BiIrSe (Pca21) by r2SCAN+rVV10 => crystallographic density D_x 12.62 g/cm^3, energy above the convex hull of competing phases 13 meV atom⁻¹, E_coh 4.60 eV atom⁻¹; vs experimental value: BiIrSe (pyrite type, P213): density = 12.82 g/cm³ (298 K, ordered, X-ray density)
NaTl2Bi (F-43m) by DFT (r2SCAN) => crystallographic density D_x 8.77 g/cm^3, energy above the convex hull of competing phases 23 meV atom⁻¹, E_coh 2.06 eV atom⁻¹, density of states at the Fermi level 0.04 per eV per atom
BaCo2(PO4)2 (P-3) by r2SCAN+U => crystallographic density D_x 3.69 g/cm^3, energy above the convex hull of competing phases 24 meV atom⁻¹
K3Fe4O8 (P-4) by r2SCAN+U => crystallographic density D_x 3.18 g/cm^3, energy above the convex hull of competing phases 53 meV atom⁻¹
Mg3CrN4 (Pmn21) by DFT (r2SCAN) => crystallographic density D_x 3.14 g/cm^3, energy above the convex hull of competing phases -48 meV atom⁻¹, E_coh 4.35 eV atom⁻¹
thulium disulfide (P2_1/c) by DFT (r2SCAN) => crystallographic density D_x 6.66 g/cm^3, energy above the convex hull of competing phases 49 meV atom⁻¹
Co2(CN2)3 (R-3c) by DFT (r2SCAN) => crystallographic density D_x 3.71 g/cm^3, energy above the convex hull of competing phases 172 meV atom⁻¹, E_coh 5.37 eV atom⁻¹
AlB2-type PuB2 (P6/mmm) by DFT (PBE) => crystallographic density D_x 12.94 g/cm^3, energy above the convex hull of competing phases 3 meV atom⁻¹, E_coh 5.72 eV atom⁻¹, density of states at the Fermi level 1.61 per eV per atom; vs experimental value: density = 12.47 g/cm³ (hexagonal)
GdBi3O4Cl4 (Pmm2) by r2SCAN+D3 => crystallographic density D_x 7.47 g/cm^3, energy above the convex hull of competing phases -8 meV atom⁻¹
CsRbSc2O4 (Pm) by DFT (r2SCAN) => crystallographic density D_x 5.00 g/cm^3, E_coh 5.44 eV atom⁻¹
SrYAl6 (P4/nmm) by DFT (r2SCAN) => crystallographic density D_x 3.23 g/cm^3, energy above the convex hull of competing phases 60 meV atom⁻¹, E_coh 3.75 eV atom⁻¹, density of states at the Fermi level 0.44 per eV per atom
ZnIn3Se3S (Pm-3m) by DFT (r2SCAN) => crystallographic density D_x 6.170 g/cm^3, avg. NN distance r_NN 2.837 angstrom, lattice parameter along the a axis 5.674 angstrom, mean interatomic distance between indium and its 6 nearest neighbouring atoms 2.837 angstrom, mean interatomic distance between zinc and its 6 nearest neighbouring atoms 2.837 angstrom